At the r2SCAN+SOC level, LaLu2NO2 (P-3m1, No. 164) shows a density of states within about 0.2 eV of the Fermi level of 0.128 states/eV per atom.

At the r2SCAN+U level, HgMg6MnO8 (P4/mmm, No. 123) shows a net magnetic moment of 0.0 μB/atom.

According to r2SCAN, CaZn2Si2 (P4/nmm) has a unscreened plasma energy of free electrons of 4.90 eV, a least unscreened plasma energy over polarisations of 1.87 eV, a lowest plasmon of 14.39 eV, a sunlight absorbed by an opaque piece of 46 %, a daylight through a 10 nm film of 20 % and a width of hyperbolic range of 0.38 eV.

At the r2SCAN level, Al2Au4CuSc (R-3m, No. 166) shows an electrons per atom (filled shells, Al 3p) of 2.6 and a band centre from the Fermi level (filled shells, Al 3p) of -4.06 eV.

At the r2SCAN level, HoPtSi (Pnma) shows a nearest neighbours (Pt–Si) of 2.49 Å and a nearest neighbours (Ho–Si) of 2.95 Å.

According to r2SCAN shifted to the HSE06 gap, chalcopyrite zinc silicon arsenide has a refractive index at 589 nm (across c) of 3.75 and a refractive index at 589 nm (along c) of 3.82. When ZnSiAs2 (I-42d) is measured, the refractive index is 3.3551 (chalcopyrite, at 1000 nm, in the basal plane) and the refractive index is 3.2074 (at 10000 nm, along c, 298 K).

At the r2SCAN+rVV10 level, CaC2O4N4H6 (P2_1/c, No. 14) shows a mean Bader basin volume (Ca) of 11.7 Å³, a mean Bader basin volume (C) of 3.9 Å³, a mean Bader basin volume (O) of 16.3 Å³, a mean Bader basin volume (N) of 13.4 Å³ and a mean Bader basin volume (H) of 3.5 Å³.

At the PBEsol level, Hf2PdW (Cmmm, No. 65) (remark: doubtful: it relaxed to a cell whose proportions differ from the given one's by over 8%) shows a density of states within about 0.4 eV of the Fermi level of 0.685 states/eV per atom and a highest zone-centre vibration of the computed cell of 170.3 cm⁻¹.

At the r2SCAN level, beta-yttrium pyrosilicate (C2/m, No. 12) (remark: without LO-TO splitting) shows a highest zone-center phonon frequency of 1082 cm-1.

At the r2SCAN+U level, Na2NpO6U (P2_1/c, No. 14) shows an energy above hull of 55 meV/atom and a density of 7.29 g/cm³.

At the HSE06 level, Mn2O11P3 (P-1, No. 2) shows a calculated least direct gap of 1.90 eV.

At the r2SCAN with HSE06 band edges level, strontium substituting for gallium (SrGa) in gallium arsenide (in the growth that favours it most) shows a formation energy with Fermi level in mid gap of 2.76 eV.